According to hybrid DFT (HSE06), BF<sub>4</sub>Rb (space group F-43m) has a calculated E<sub>g</sub>^dir of 9.34 eV.
At the SCAN level, InYAl2N4 (space group Pmm2) shows a calculated min. direct gap of 0.797 eV.
According to DFT (r2SCAN), Li<sub>2</sub>NiSb (space group F-43m) has a mean Ni 2p3/2 core-level shift due to screening of -0.09 eV.
At the DFT (r2SCAN) level, WRe2Al (space group Fm-3m) shows a magnetization M of 0.00 μ_B/atom.